Computed values

We ran HISS+SOC on orthorhombic Ti2Mg intermetallic in Cmcm, no. 63 and found that its N(E) within ~0.2 eV of EF is 0.520 states/eV per atom.

When orthorhombic Zn2(SeO3)F2 in Pnma, no. 62 (T/K = 300) is calculated with r2SCAN, the median mean free path of heat-carrying phonons is 23 nm, the median vg (heat carriers) is 2.6 km s⁻¹ and the median heat-carrier lifetime is 8.5 ps.